Crystal; Space group; Theory; Remark; Formation energy referenced to the Pmm2 phases of Ga4AsSb3 and Al4AsSb3 [meV atom⁻¹]
orthorhombic ordered Al0.25Ga0.75As0.25Sb0.75; Pmm2; HSE12; doubtful: it includes the strain energy of another functional's geometry; -7.056